Computed values

| Formula | Space group | Theory | Result |
|---|---|---|---|
| AlAu | Pnma | vdW-DF | volume of the conventional unit cell 150.4 Å³; number of formula units Z 4; volume per atom 18.81 Å³ |
| WSeS | P-6m2 | vdW-DF3-opt2 | cell volume V 114.7 Å³; number of atoms in the cell 6 |
| PNO2F6 | C2/m | rev-vdW-DF2 | unit cell volume (Z = 2) 235.2 Å³ |
| SnSb2Te4 | R-3m | r2SCAN+rVV10 | unit cell volume (hexagonal axes) 684.7 Å³; number of atoms in the cell 21 |
| triclinic niobium trisulfide | - | r2SCAN+D3(BJ) | conventional cell volume (16 atoms) 303.8 Å³; volume per atom 18.99 Å³ |
| Mg2ScO5B | P2/m | DFT-r2SCAN | unit cell volume 180.7 Å³; number of atoms in the cell 18; volume per atom 10.04 Å³ |
| CrLa2O2I4 | P-1 | r2SCAN+U | unit cell volume (18 atoms) 629.5 Å³ |
| silver indium telluride | P-4m2 | r2SCAN+rVV10 | unit cell volume (4 atoms) 133.6 Å³ |
| 1T-titanium disulfide | P-3m1 | r2SCAN+D3 | unit cell volume 57.18 Å³; number of formula units Z 1 |
| CoAs | Pnma | DFT-PBEsol | volume of the unit cell 102.7 Å³; number of atoms in the cell 8 |
| ZnSn2Se5 | P-1 | r2SCAN+rVV10 | conventional cell volume 401.8 Å³; number of formula units Z 2 |
| L10 iron palladium | - | DFT-PBE | unit cell volume (Z = 1) 27.66 Å³; volume per atom 13.83 Å³ |
| Li8N2Po | I41md | DFT-r2SCAN | unit cell volume 539.4 Å³; number of atoms in the cell 44 |
| PtSr | Cmcm | DFT-r2SCAN | conventional cell volume 211.4 Å³; number of atoms in the cell 8 |
| Cu2AgNi | P-3m1 | MACE-MPA-0 (machine-learned potential) | cell volume 53.61 Å³; number of formula units Z 1 |
| KFeNO7P | P-1 | r2SCAN+U | volume of the unit cell 295.7 Å³; number of atoms in the cell 22 |
| GaRhSr | P4/nmm | DFT-r2SCAN | unit cell volume 143.5 Å³; number of atoms in the cell 6; volume per atom 23.92 Å³ |
| Rh3BaB2 | P6/mmm | DFT-PBE | unit-cell volume (6 atoms) 85.50 Å³ |
| Sc5Si3 | P63/mcm | PET-OMATPES (a learned potential that was trained on r2SCAN), at its own relaxed structure and not DFT's | unit cell volume (16 atoms) 315.4 Å³ |
| Hf2Ru4SnGe | R-3m | DFT-r2SCAN | volume of the unit cell (hexagonal axes) 376.6 Å³; number of formula units Z 3 |
| cinnabar (mercury sulfide) | P3221 | SCAN+rVV10 | volume of the conventional unit cell 146.5 Å³; number of formula units Z 3; volume per atom 24.41 Å³ |
| Sr3Ir2Ge3 | Cmcm | DFT-r2SCAN | unit cell volume (Z = 4) 764.5 Å³ |
| ScS | P63/mmc | DFT-r2SCAN | volume of the conventional unit cell (Z = 8) 283.8 Å³; volume per atom 17.74 Å³ |
| wurtzite BeSe | P63mc | DFT-r2SCAN | conventional cell volume 69.10 Å³; number of atoms in the cell 4 |